Computed values

Mn₂Rh₂BiSb (P4̄m2, no. 115) by GGA-PBEsol -> cell volume per atom 18.8 Å³/atom
CaPtAl₃ (Pnma, no. 62) by r²SCAN -> cell volume per atom 19.3 Å³/atom
SrCuP (P63/mmc) by rSCAN -> density of states within about 0.2 eV of the Fermi energy 0.065 states/eV per atom
Ni8GaP2 (P-1) by r²SCAN -> ρλ figure of merit along the worst transport axis 20.1 ×10⁻¹⁶ Ω m²
CdSn₂O₅ (Cmcm, no. 63) by SevenNet-l3i5 (machine-learned potential) -> lowest optical phonon frequency at Γ (imaginary shown as negative) 64.60 cm⁻¹
SrZnOSe (P6₃mc, no. 186) by r²SCAN -> E_f -2.01 eV per atom
Ca2Mg4Zn (R-3m) by GGA-PBEsol -> density of states within about 0.2 eV of the Fermi energy 0.534 states/eV per atom, C11 67.89 GPa, C12 19.89 GPa, C13 11.25 GPa, C33 70.54 GPa, C44 1.60 GPa
ReO₃Cl (P2₁/c, no. 14) by r2SCAN+rVV10 -> vibrational free energy at 50 K 66 meV/atom, vibrational free energy at 100 K 62 meV/atom, vibrational free energy at 200 K 44 meV/atom, vibrational free energy at 298 K 19 meV/atom, vibrational free energy at 600 K -94 meV/atom, vibrational free energy at 1000 K -298 meV/atom
Sr2ScO3Cl (P4/nmm) by GW (G0W0 from r2SCAN) -> theoretical minimum vertical gap between the valence and conduction bands 6.39 eV, Z factor at the valence band edge 0.77, QP weight at the CBM 0.85, theoretical band-gap energy (incl. SOC) 6.08 eV, theoretical smallest direct gap including spin–orbit coupling (SOC) 6.38 eV
Co₅ZnAl₄ (P4/mmm, no. 123) by r²SCAN -> magnetic moment 0.00 μB/atom
stishovite (SiO2) (P42/mnm) by HSE -> ε_∞ 3.23, lowest optical phonon frequency at Γ 233 cm⁻¹, highest zone-centre vibrational frequency including the LO shift 1074 cm⁻¹; vs experimental value: SiO2 (amorphous): electronic permittivity = 2.25
ferroelectric strontium bismuth tantalate, Ta-site vacancy (V_Ta) by r2SCAN with HSE06 band edges -> number of singly occupied orbitals in the +1 charge state 0.00, number of singly occupied orbitals in the 0 charge state 1, number of singly occupied orbitals in the -1 charge state 2, number of singly occupied orbitals in the -2 charge state 1, number of singly occupied orbitals in the -3 charge state 0.00, number of singly occupied orbitals in the -5 charge state 0.00